According to DFT (r2SCAN), NbBaAsO6 (space group P312, #149) has a convex hull distance ΔE_hull of 74 meV per atom, an atomization energy per atom of 5.61 eV/atom and a calculated density of 5.03 g cm⁻³.
According to r2SCAN+rVV10, TiCs3Te3 (space group C2/m, #12) has a convex hull distance ΔE_hull of 0.0 meV per atom, an atomization energy per atom of 3.30 eV/atom, a calculated density of 4.41 g cm⁻³ and a SOC-corrected formation energy of -1.182 eV/atom.
At the r2SCAN+rVV10 level, Sn4SiTe6 (space group Cc) shows a convex hull distance ΔE_hull of 125 meV per atom, an atomization energy per atom of 3.18 eV/atom, a calculated density of 5.32 g cm⁻³ and a SOC-corrected formation energy of -0.107 eV/atom.
At the r2SCAN+rVV10 level, ZrS2IBr (space group P-1) shows a convex hull distance ΔE_hull of 8 meV per atom, an atomization energy per atom of 4.26 eV/atom, a calculated density of 4.22 g cm⁻³ and a SOC-corrected formation energy of -1.238 eV/atom.